r2SCAN run on Ca2P6O17 (P2_1) finished: VB1–VB2 splitting = 0.00 eV
r2SCAN+rVV10 run on C9H5ClN2O2 (P-1) finished: VB1–VB2 splitting = 0.07 eV
r2SCAN+rVV10 run on BiSF (P3m1) finished: VB1–VB2 splitting = 0.80 eV
r2SCAN+rVV10 run on strontium yttrium gold selenide SrYAuSe3 (Cmcm) finished: VB1–VB2 splitting = 0.02 eV
r2SCAN+rVV10 run on C12H12BrP (C2/m) finished: VB1–VB2 splitting = 0.01 eV
r2SCAN+rVV10 run on C5H8N4OS (P2_1/c) finished: VB1–VB2 splitting = 0.00 eV
r2SCAN run on Hg2(CN2)Cl2 (P21/c) finished: VB1–VB2 splitting = 0.17 eV
r2SCAN+rVV10 run on cesium potassium bismuth chloride Cs2KBi2Cl9 (P321) finished: VB1–VB2 splitting = 0.73 eV
r2SCAN+rVV10 run on C8H16N2O2 (P2_1/c) finished: VB1–VB2 splitting = 0.00 eV
r2SCAN run on bismuth indium oxide Bi3InO7 (C222_1) finished: VB1–VB2 splitting = 0.00 eV
r2SCAN+rVV10 run on VO(PO4) (P4/nmm) finished: VB1–VB2 splitting = 0.83 eV
r2SCAN run on lead bismuth vanadium oxide PbBiVO5 (P-1) finished: VB1–VB2 splitting = 0.19 eV
r2SCAN+rVV10 run on potassium thallium bismuth chloride K2TlBiCl6 (R3) finished: VB1–VB2 splitting = 1.18 eV
r2SCAN+rVV10 run on K2Ag2GeSe4 (Fddd) finished: VB1–VB2 splitting = 0.14 eV
r2SCAN run on Ca4NH5 (Immm) finished: VB1–VB2 splitting = 0.00 eV
r2SCAN run on potassium tin oxide K4SnO4 (P-1) finished: VB1–VB2 splitting = 0.00 eV